First-principles data

Compound	Symmetry	System	Method	Remark	Cleaving energy [J/m2]
CaSb2F12	No. 2	two-dimensional structure, 2-layer	HSE06+D3	-	0.16
TaTe4I	No. 2	two-dimensional structure, 1-layer slab	HSE06+D3	-	0.24
Sc2S3	No. 164	two-dimensional structure, 1-layer slab	rev-vdW-DF2	-	0.26
Sn2Te3	No. 62	two-dimensional structure, 1-layer slab	vdW-DF3-opt2	-	0.50
Mg2SeI2	No. 166	two-dimensional structure, 3-layer	HSE06+D3	-	0.16
TiOCl	No. 59	two-dimensional structure, 2-layer	r²SCAN+D3(BJ)	-	0.29
Fe2Ga2S5	No. 164	two-dimensional structure, 1-layer slab	rVV10	not the ground state	0.34
ordered Sn0.5Ge0.5S0.5Se1.5	No. 11	two-dimensional structure, 2-layer	r²SCAN+D3(BJ)	-	0.32
Cu2ZrS3	No. 11	two-dimensional structure, 2-layer	r²SCAN+D3(BJ)	doubtful: the cells may differ in a second way, such as a distortion that only some of them made, so their differences needn't come from the stated change	0.41
HgB2C8N8	No. 164	two-dimensional structure, 1-layer slab	HSE06+D3	-	0.31
SnZnTe2	No. 186	two-dimensional structure, 2-layer	PBEsol+D3(BJ)	-	0.69
Sb2S3	No. 2	two-dimensional structure, 2-layer	PET-OMat-S+D3(BJ) (machine-learned potential)	-	0.43
VSn3S3Se5	No. 6	two-dimensional structure, 2-layer	rVV10	-	0.38
GaSF	No. 160	two-dimensional structure, 2-layer	PET-MAD-S 1.6+D3(BJ) (machine-learned potential)	-	0.74
PdSnSe4	No. 10	two-dimensional structure, 3-layer	rVV10	-	0.57
Cu2MoSe4	I-42m	sheet, 2 layers	rVV10	-	0.43